Simulation summary

Within r²SCAN+U, potassium thallium nickel chloride (K2Tl2Ni3Cl10) (space group C2/m, no. 12) is found to have a cell volume (34 atoms) of 848.0 Å³.
Within r²SCAN, copper germanide (Cu6Ge5) (space group C2/c, no. 15) is found to have a cell volume (44 atoms) of 649.9 Å³.
intermetallic TaNi2Al3 (space group P4/mmm, no. 123) was studied in r²SCAN, where its cell volume equals 79.71 Å³, its number of formula units Z equals 1 and its volume per atom equals 13.28 Å³.
Within r²SCAN, ordered Sc0.5Al0.5N (space group P-4m2, no. 115) is found to have a cell volume (4 atoms) of 49.44 Å³.
intermetallic Ta5W4 (space group P-3m1, no. 164) was studied in mBEEF, where its cell volume equals 147.0 Å³ and its number of formula units Z equals 1.
Within SevenNet-l3i5 (machine-learned potential), MgCd2S3 (space group P3m1) is found to have a cell volume (Z = 1) of 150.8 Å³ and a volume per atom of 25.14 Å³.
Al3S4Cl (space group C2, no. 5) was studied in r²SCAN, where its cell volume equals 363.0 Å³ and its number of formula units Z equals 2.
In7Ga8Al16WO48 (space group C2, no. 5) was studied in r²SCAN, where its cell volume equals 1850 Å³, its number of atoms in the cell equals 160 and its volume per atom equals 11.56 Å³.
intermetallic Ti6BeGa2 (space group P-62m, no. 189) was studied in r²SCAN, where its cell volume equals 141.8 Å³ and its number of atoms in the cell equals 9.
Within SevenNet-l3i5 (machine-learned potential), potassium silver selenide (K5AgSe3) (space group P-62m, no. 189) is found to have a cell volume of 333.8 Å³ and a number of atoms in the cell of 9.
Within PET-OMat-S (machine-learned potential), intermetallic TiWCo4 (space group F-43m, no. 216) is found to have a cell volume of 289.5 Å³ and a number of formula units Z of 4.
lanthanum manganese hafnium oxide (La2MnHfO6) (space group P21/c, no. 14) was studied in r²SCAN+U, where its cell volume (20 atoms) equals 273.8 Å³.
Within HSE, MgCd2SSe2 (space group Cmc21, no. 36) is found to have a cell volume (24 atoms) of 643.0 Å³ and a volume per atom of 26.79 Å³.
Au3NbS3Se (space group R3m, no. 160) was studied in r²SCAN, where its cell volume (hexagonal axes, Z = 3) equals 629.1 Å³.
Within r²SCAN+U, molybdenum pentoxide (Mo2O5) (space group I-4, no. 82) is found to have a cell volume of 945.7 Å³ and a number of formula units Z of 10.
Within HSE, monoclinic TaNi3 is found to have a cell volume (16 atoms) of 191.0 Å³ and a volume per atom of 11.94 Å³.
lanthanum protactinium oxide (La6PaO12) (space group R-3, no. 148) was studied in r²SCAN, where its cell volume (hexagonal axes, 57 atoms) equals 958.7 Å³.
tantalum diarsenide (TaAs2) (space group P4/nmm, no. 129) was studied in GGA-PBEsol, where its cell volume equals 103.8 Å³ and its number of formula units Z equals 2.
Ti6C2N (space group P42/mnm, no. 136) was studied in r²SCAN, where its cell volume equals 230.9 Å³ and its number of formula units Z equals 2.
lutetium indium hydride (Lu2InH) (space group I-4m2, no. 119) was studied in r²SCAN, where its cell volume (Z = 2) equals 159.4 Å³.
intermetallic Hg3Bi2 (space group Pn-3m, no. 224) was studied in MACE-MPA-0 (machine-learned potential), where its cell volume equals 363.2 Å³, its number of atoms in the cell equals 10 and its volume per atom equals 36.32 Å³.
KCu6O8 (space group C2/m) was studied in r²SCAN+U+rVV10, where its cell volume equals 391.5 Å³ and its number of formula units Z equals 2.
intermetallic SrMg2Bi2 (space group P-3m1, no. 164) was studied in r²SCAN, where its cell volume equals 160.5 Å³, its number of atoms in the cell equals 5 and its volume per atom equals 32.10 Å³.
Within r²SCAN+rVV10, Rb3U3GeSe8 (space group R-3m, no. 166) is found to have a cell volume (hexagonal axes, Z = 3) of 1457 Å³.
Within r²SCAN, Ca2PI (space group R-3m, no. 166) is found to have a cell volume (hexagonal axes) of 357.0 Å³ and a number of formula units Z of 3.
Within PET-OMAD-S (machine-learned potential), ScNi2 (space group Fd-3m) is found to have a cell volume (Z = 8) of 316.1 Å³ and a volume per atom of 13.17 Å³.
marshite (copper iodide) was studied in r²SCAN, where its cell volume equals 218.6 Å³ and its number of atoms in the cell equals 8.
PbGeO2 (space group P4/nmm) was studied in vdW-DF-cx, where its cell volume equals 140.9 Å³, its number of formula units Z equals 2 and its volume per atom equals 17.61 Å³.
Within SevenNet-l3i5 (machine-learned potential), BaSrHfZrO6 (space group P42/mmc) is found to have a cell volume of 296.3 Å³ and a number of formula units Z of 2.
Within r²SCAN, Er2Pd5In (space group P4/mmm) is found to have a cell volume (Z = 1) of 143.4 Å³.
Within r²SCAN+rVV10, ZrSSe (space group P-3m1, no. 164) is found to have a cell volume of 145.6 Å³, a number of formula units Z of 2 and a volume per atom of 24.26 Å³.
Within GGA-PBEsol, Ge5Si7 (space group Cm, no. 8) is found to have a cell volume of 505.7 Å³ and a number of atoms in the cell of 24.